compound	space group	system	method	result
Na2AlGaS4	I-4	-	AM05	mean electron effective mass 0.30 m_e
Ti6HfAl	P-6m2	-	MS-PBEl	density of states within about 0.2 eV of the Fermi level 0.844 states/eV per atom
hexagonal SrMg3Ir2	P6/mmm	-	DFT (r2SCAN)	permittivity at 633 nm (ε1) -0.70; permittivity at 633 nm (ε2) 17
tetragonal ordered Ba0.5Ca0.5Te2	P4/nbm	electron carriers	HSE06+SOC	highest power factor over relaxation time (300 K) 41 ×10¹⁰ W/(m K² s); highest power factor over relaxation time (600 K) 110 ×10¹⁰ W/(m K² s); highest power factor over relaxation time (900 K) 150 ×10¹⁰ W/(m K² s)
monoclinic K2Cu(C2O4)2·4H2O	P21/c	-	r2SCAN+rVV10	energy above hull 51 meV/atom; cohesive energy 4.60 eV/atom; density 2.30 g/cm³
tetragonal Ti2VNiIr2Al2	P-4m2	-	DFT (r2SCAN)	bulk modulus 199 GPa
orthorhombic MnMoN2	Pbcm	-	DFT (r2SCAN)	net magnetic moment 0.00 μB/atom
tetragonal LiSrPdP2	I-4m2	-	DFT (r2SCAN)	states at the Fermi level per eV per atom of its element (Sr 4d) 0.14; states at the Fermi level per eV per atom of its element (Pd 4d) 0.26; states at the Fermi level per eV per atom of its element (P 3p) 0.31
orthorhombic ZrVCu	Amm2	-	DFT (r2SCAN)	states at the Fermi level per eV per atom of its element (Zr 4d) 1.15; states at the Fermi level per eV per atom of its element (V 3d) 1.02; states at the Fermi level per eV per atom of its element (Cu 3d) 0.17
cubic Tl4SrU3O12	Im-3m	-	r2SCAN shifted to the HSE06 gap	refractive index at long wavelengths 2.23; electronic permittivity 4.96; refractive index at 589 nm 2.31; Abbe number 19; onset of direct absorption at 1 per μm 3.59 eV; computed onset above band gap 0.33 eV
hexagonal RbAlSiO4	P63	-	hybrid DFT (HSE06)	computed band gap 6.38 eV
monoclinic Li3SbO4	P2/c	substitutional W on the Sb site (WSb)	r2SCAN with HSE06 band edges	unpaired electrons (charge +1) 0.00; unpaired electrons (charge 0) 1; unpaired electrons (charge -1) 0.00